Simulation summary

r²SCAN predicts that PbAl2O4 (space group Pna21) has a unit cell volume of 425.6 Å³ and a number of formula units Z of 4.
HSE06 predicts that YAuSi (space group P63/mmc) has a unit cell volume of 123.7 Å³, a number of formula units Z of 2 and a volume per atom of 20.62 Å³.
r²SCAN predicts that Ni3Cu3Ga2 (space group Pmmm) has a unit cell volume (8 atoms) of 92.04 Å³.
HISS gives SrRuO4F (space group C2/m) a unit cell volume (28 atoms) of 539.4 Å³.
r2SCAN+rVV10 predicts that CrMn (space group Pm-3m) has a unit cell volume of 27.68 Å³ and a number of atoms in the cell of 2.
GGA-PBE predicts that BeB2 (space group R-3m) has a unit cell volume (hexagonal axes) of 121.7 Å³ and a number of atoms in the cell of 18.
PET-OMat-S (machine-learned potential) gives RbScGeBr2Cl4 (space group C2) a unit cell volume (Z = 2) of 614.9 Å³.
r²SCAN predicts that Ti3TaN (space group C2/m) has a unit cell volume (Z = 4) of 293.4 Å³.
PET-OMat-S (machine-learned potential) predicts that HfZr (space group P-6m2) has a unit cell volume of 45.80 Å³ and a number of formula units Z of 1.
optB86b-vdW gives Pb4Bi (space group R-3m) a unit cell volume (hexagonal axes, Z = 3) of 464.7 Å³.
GGA-PBEsol predicts that LaGaAl (space group P-6m2) has a unit cell volume of 71.31 Å³ and a number of formula units Z of 1.
HSE06 gives LiPb3SiSe4Br3 (space group P63) a unit cell volume of 693.1 Å³ and a number of formula units Z of 2.
r²SCAN predicts that RbMgSb (space group P4/nmm) has a unit cell volume (6 atoms) of 204.9 Å³ and a volume per atom of 34.14 Å³.
MACE-MPA-0 (machine-learned potential) predicts that Sb4GaNAs4 (space group I-4) (remark: doubtful: it relaxed to a cell whose proportions differ from the given one's by over 8%) has a unit cell volume (20 atoms) of 543.6 Å³ and a volume per atom of 27.18 Å³.
r²SCAN gives Cu3Ag2Au2 (space group C2/m) a unit cell volume (Z = 2) of 209.4 Å³.
GGA-PBE gives Ni2AuSn (space group Fm-3m) a unit cell volume of 238.7 Å³, a number of formula units Z of 4 and a volume per atom of 14.92 Å³.